r²SCAN+rVV10 gives tetragonal PtFr$_{3}$H$_{5}$ [P4/mbm, No. 127] an in-plane (ab) hole effective mass of 0.59 m₀ and a c-axis hole effective mass of 0.66 m₀. r²SCAN+rVV10 predicts that rhombohedral GdNa$_{3}$Cl$_{6}$ [R3, No. 146] has an in-plane (ab) hole effective mass of 6.9 m₀ and a c-axis hole effective mass of 3.4 m₀. r²SCAN+rVV10 gives tetragonal CaSrRb$_{2}$As$_{2}$ [P$\bar{4}$m2, No. 115] an in-plane (ab) hole effective mass of 2.3 m₀ and a c-axis hole effective mass of 1.0 m₀. r2SCAN predicts that CrCmOS2 [C2/m] has an effective hole mass parallel to b of 0.31 m₀, a m$_{h}$* (∥ a) of 0.38 m₀ and a c-axis hole effective mass of 14 m₀. r2SCAN predicts that monoclinic GaBiO$_{3}$ [P2$_{1}$/c, No. 14] has a hole effective mass m$_{h}$* at 8° from the (100) normal of 1.4 m₀, a hole effective mass m$_{h}$* at 8° from [001] of 5.4 m₀ and an effective hole mass parallel to b of 6.8 m₀. r2SCAN predicts that monoclinic IrRh$_{2}$K$_{3}$Se$_{6}$ [C2/m, No. 12] has an effective hole mass parallel to b of 0.93 m₀, a m$_{h}$* (∥ a) of 0.94 m₀ and a hole effective mass perpendicular to the ab plane of 2.2 m₀. r2SCAN predicts that tetragonal Cu$_{2}$Y$_{2}$O$_{2}$TeS [P4mm, No. 99] has an in-plane (ab) hole effective mass of 0.44 m₀ and a c-axis hole effective mass of 4.0 m₀. r²SCAN+rVV10 gives monoclinic C$_{3}$H$_{7}$N$_{2}$O$_{4}$PS [P2$_{1}$/c, No. 14] a c-axis hole effective mass of 10 m₀ and an effective hole mass parallel to b of 39 m₀. r2SCAN gives monoclinic TmTb$_{2}$Na$_{3}$S$_{6}$ [C2/m, No. 12] a m$_{h}$* (∥ a) of 0.79 m₀, an effective hole mass parallel to b of 0.79 m₀ and a hole effective mass perpendicular to the ab plane of 2.7 m₀. r²SCAN+rVV10 predicts that rhombohedral ScY$_{3}$K$_{4}$S$_{8}$ [R$\bar{3}$m, No. 166] has an in-plane (ab) hole effective mass of 0.62 m₀ and a c-axis hole effective mass of 3.8 m₀. r2SCAN gives β-VNaO$_{3}$ an effective hole mass parallel to b of 6.1 m₀, a m$_{h}$* (∥ a) of 8.7 m₀ and a c-axis hole effective mass of 19 m₀. r2SCAN predicts that BaCuAs2O7 [P21/c] has a hole mass 23° off [101] of 12 m₀ and an effective hole mass parallel to b of 14 m₀. r2SCAN gives orthorhombic PtCa$_{2}$H$_{4}$ [Pmmn, No. 59] a c-axis hole effective mass of 0.83 m₀, a m$_{h}$* (∥ a) of 1.2 m₀ and an effective hole mass parallel to b of 8.1 m₀. r2SCAN gives K2PbHgO4 [P2/m] an effective hole mass parallel to b of 0.80 m₀, a hole mass 11° off [101] of 3.2 m₀ and a hole mass 8° off [10$\bar{1}$] of 12 m₀. r²SCAN+rVV10 gives ZnCs6S4 [P63mc, hexagonal] an in-plane (ab) hole effective mass of 3.3 m₀ and a c-axis hole effective mass of 2.6 m₀. r²SCAN+U gives triclinic TiV$_{3}$Sb$_{2}$P$_{6}$O$_{24}$ [P1, No. 1] a hole mass 14° off [10$\bar{1}$] of 34 m₀. r²SCAN+rVV10 predicts that (H5O2)2(SO4) [P-421c] has an in-plane (ab) hole effective mass of 26 m₀. r2SCAN predicts that Ca5P3H [P63/mcm] has an in-plane (ab) hole effective mass of 0.38 m₀ and a c-axis hole effective mass of 0.19 m₀. r²SCAN+rVV10 predicts that monoclinic PbSe$_{3}$ [P2$_{1}$/m, No. 11] has a hole effective mass m$_{h}$* at 6° from the (100) normal of 0.12 m₀, a hole effective mass m$_{h}$* at 6° from [001] of 0.61 m₀ and an effective hole mass parallel to b of 0.62 m₀. r2SCAN gives monoclinic HgAg$_{4}$Si$_{2}$S$_{7}$ [Cc, No. 9] an effective hole mass parallel to b of 0.72 m₀, a hole effective mass m$_{h}$* at 7° from [001] of 1.2 m₀ and a hole effective mass m$_{h}$* at 7° from the (100) normal of 9.0 m₀. r²SCAN+rVV10 gives triclinic C$_{14}$H$_{13}$AgF$_{6}$N$_{5}$P [P$\bar{1}$, No. 2] a hole effective mass along [101] of 13 m₀ and a hole mass 23° off [10$\bar{1}$] of 19 m₀. r²SCAN+rVV10 predicts that orthorhombic Ca$_{2}$GeTe$_{4}$ [Pnma, No. 62] has a m$_{h}$* (∥ a) of 0.67 m₀, an effective hole mass parallel to b of 0.70 m₀ and a c-axis hole effective mass of 1.8 m₀. r²SCAN+rVV10 predicts that monoclinic SnBiNa$_{2}$Br$_{8}$ [P2/m, No. 10] has a hole mass 2° off [101] of 1.2 m₀, an effective hole mass parallel to b of 6.3 m₀ and a hole effective mass along [10$\bar{1}$] of 8.5 m₀. r2SCAN gives Sr2NpTiO6 [C2/m] an effective hole mass parallel to b of 5.3 m₀ and a hole mass 19° off the ab-plane normal of 8.1 m₀.